orthorhombic silicon ditelluride in Ibam was studied in rVV10, where its unit cell volume (Z = 4) equals 414.9 Å³.
EuZnIO6 in P312 was studied in r²SCAN, where its unit cell volume (9 atoms) equals 116.4 Å³.
orthorhombic strontium carbonate in Imm2 was studied in rMS-RPBEl, where its volume of the unit cell equals 147.0 Å³ and its number of atoms in the cell equals 10.
rhombohedral C<sub>2</sub>LiNbSc<sub>2</sub> in R-3m was studied in r²SCAN, where its volume of the conventional unit cell (hexagonal axes) equals 574.9 Å³ and its number of formula units Z equals 6.
tetragonal CdCoO<sub>2</sub> in P4/mmm was studied in CHGNet 0.3.0 (machine-learned potential) (remark: not the ground state), where its cell volume equals 47.34 Å³ and its number of atoms in the cell equals 4.
Within r²SCAN+rVV10, orthorhombic GeSe<sub>3</sub> in C222<sub>1</sub> is found to have a unit cell volume of 912.3 Å³ and a number of formula units Z of 8.
Within optB88-vdW, YbTe in Fm-3m is found to have a volume of the unit cell (Z = 4) of 247.0 Å³ and a volume per atom of 30.88 Å³.
BaWO3(TeO3) in R3 was studied in PBE0, where its unit cell volume (hexagonal axes) equals 450.9 Å³ and its number of atoms in the cell equals 27.
orthorhombic lithium chromate(V) in P2<sub>1</sub>2<sub>1</sub>2<sub>1</sub> was studied in r²SCAN+U, where its unit cell volume (Z = 4) equals 340.2 Å³ and its volume per atom equals 10.63 Å³.
Within HSE, tetragonal Be<sub>2</sub>Mg<sub>2</sub>OTe<sub>3</sub> in P-4m2 is found to have a cell volume (8 atoms) of 175.8 Å³.
Within GGA-PBE, tetragonal yttrium phosphate is found to have a cell volume V (Z = 4) of 294.8 Å³ and a volume per atom of 12.28 Å³.
Within r²SCAN, trigonal BaO<sub>5</sub>Ru<sub>2</sub> in P-3m1 is found to have a cell volume of 810.2 Å³ and a number of formula units Z of 8.
GaTi15O32 in Cm was studied in r²SCAN+U, where its unit cell volume (Z = 2) equals 1102 Å³.
Within MACE-MPA-0 (machine-learned potential), Hg6SSe4Te in P3m1 is found to have a unit-cell volume (Z = 1) of 376.7 Å³ and a volume per atom of 31.39 Å³.
tetragonal silver hexafluorotantalate in P4<sub>2</sub>/mcm was studied in GGA-PBEsol, where its conventional cell volume (16 atoms) equals 236.5 Å³ and its volume per atom equals 14.78 Å³.
cubic tin telluride in P2<sub>1</sub>3 was studied in HSEsol, where its unit cell volume (64 atoms) equals 2006 Å³.
Zr5Ge2Bi2 in Cmce was studied in r²SCAN, where its unit cell volume (Z = 4) equals 797.0 Å³.
Within r²SCAN, PaPdGa5 in P4/mmm is found to have a conventional cell volume of 129.2 Å³, a number of formula units Z of 1 and a volume per atom of 18.45 Å³.
trigonal HfSTe<sub>7</sub>Zr<sub>3</sub> in P3m1 was studied in rVV10, where its unit cell volume (12 atoms) equals 363.9 Å³.
trigonal Ga<sub>2</sub>Ni<sub>2</sub>ScY in P-3m1 was studied in r²SCAN, where its volume of the conventional unit cell (Z = 1) equals 102.2 Å³.
rhombohedral BiMg<sub>5</sub> in R32 was studied in r²SCAN, where its unit cell volume (hexagonal axes, 18 atoms) equals 428.9 Å³ and its volume per atom equals 23.83 Å³.
Bi4TeS3Se2 in P2/m was studied in MACE-MPA-0+D3(BJ) (machine-learned potential), where its unit cell volume equals 280.1 Å³ and its number of formula units Z equals 1.
Within r²SCAN, ZrNi2B2 in Cmc21 is found to have a unit cell volume of 208.2 Å³, a number of formula units Z of 4 and a volume per atom of 10.41 Å³.
Zr5Zn in P-62m was studied in HSE, where its volume of the unit cell (Z = 1) equals 132.0 Å³.
Within MACE-MPA-0 (machine-learned potential), tetragonal Fe<sub>2</sub>O<sub>3</sub>Pr<sub>2</sub>Se<sub>2</sub> in I4/mmm (remark: doubtful: it relaxed to a cell whose proportions differ from the given one's by over 8%) is found to have a unit cell volume of 326.5 Å³ and a number of atoms in the cell of 18.
Within r²SCAN, tetragonal CaPb in P4/mmm is found to have a unit cell volume of 58.86 Å³, a number of formula units Z of 1 and a volume per atom of 29.43 Å³.
Within PET-MAD-S 1.6 (machine-learned potential), tetragonal LuOs<sub>2</sub>Si<sub>2</sub> in I4/mmm is found to have a volume of the unit cell (10 atoms) of 161.9 Å³ and a volume per atom of 16.19 Å³.
cubic Bi<sub>3</sub>Ga<sub>4</sub>P in P-43m was studied in CHGNet 0.3.0 (machine-learned potential), where its unit cell volume (8 atoms) equals 234.3 Å³.
C15 LaPt<sub>2</sub> in Fd-3m was studied in AM05, where its unit cell volume (24 atoms) equals 462.2 Å³.
β-lithium phosphate was studied in r²SCAN, where its volume of the conventional unit cell (Z = 2) equals 153.3 Å³.
Within r²SCAN+U, monoclinic MnO<sub>12</sub>V<sub>4</sub> in C2 is found to have a unit cell volume of 460.7 Å³ and a number of formula units Z of 2.
tetragonal Ga<sub>4</sub>V<sub>2</sub>Zr in I4/mmm was studied in r²SCAN+D3(BJ)-ATM, where its cell volume V equals 211.2 Å³ and its number of formula units Z equals 2.